Crystal	Symmetry	Case	Method	Remark	Result
LuBiO3	#62	N_{O} defect, Wyckoff position 8d at (0.18, 0.56, 0.67), chemical potential limit that minimizes the defect formation energy	r²SCAN with HSE06 band edges	further charges may be stable	formation energy with Fermi level at valence band top (charge +3) 1.97 eV; formation energy with Fermi level at valence band top (charge +2) 2.69 eV; formation energy with Fermi level at valence band top (charge +1) 3.23 eV; formation energy with Fermi level at valence band top (charge 0) 3.90 eV; formation energy with Fermi level at valence band top (charge -1) 4.72 eV
IrSi3As2	#1	-	r2SCAN	-	strongest infrared line 442 cm-1; strongest infrared line's intensity 205 km/mol; total infrared intensity 1526 km/mol; highest polar longitudinal frequency 518 cm-1
MgZnSi	#216	-	r2SCAN	-	phonon-limited resistivity at 300 K 20.8 μΩ cm
Sr3Pt4In2	C2/m	-	r2SCAN	-	mean Bader basin volume (Sr) 19.7 Å³; mean Bader basin volume (Pt) 29.1 Å³; mean Bader basin volume (In) 23.6 Å³
TlBa2MnCl8	P-1	-	r²SCAN+U+rVV10	-	effective density of valence states at 300 K 3.8e+20 per cm³; distance to the next valence band of its spin 0.05 eV; distance to the valence top of the other spin 0.02 eV
BaSn3Te4	Cmmm	-	r²SCAN+rVV10	-	electrons per atom (filled shells, Ba 5p) 6.0; band centre from the valence band top (filled shells, Ba 5p) -13.59 eV; electrons per atom (filled shells, Sn 5s) 1.9; band centre from the valence band top (filled shells, Sn 5s) -6.17 eV; electrons per atom (filled shells, Sn 5p) 1.9; electrons per atom (filled shells, Te 5s) 1.8
cubic diamond (C)	-	Ge_{C}–Be_{C} pair	r2SCAN	-	binding energy (positive if they attract) (Be_C(0) + Ge_C(0) → Be_C–Ge_C(0)) 2.97 eV; binding energy (positive if they attract) (Be_C(-1) + Ge_C(0) → Be_C–Ge_C(-1)) 0.63 eV; binding energy (positive if they attract) (Be_C(-2) + Ge_C(0) → Be_C–Ge_C(-2)) -1.34 eV
Sc5Sn3Se	#193	119Sn Mössbauer effect	r2SCAN	-	isomer shift against CaSnO3 or SnO2 (Sn) 1.82 mm/s; quadrupole splitting (Sn) -1.02 mm/s; field gradient Vzz (Sn) 12.3 ×10²¹ V/m²; field gradient's asymmetry (Sn) 0.06